First-principles data

Crystal, Symmetry, Functional, Reflectance at 450 nm [%], Reflectance at 550 nm [%], Reflectance at 633 nm [%], Reflectance at 650 nm [%]
TiPd5Cu2, "Pbam, orthorhombic", r2SCAN, 63, 67, 68, 68
Zr3IrC, "Cmcm, orthorhombic", r2SCAN, 46, 52, 54, 53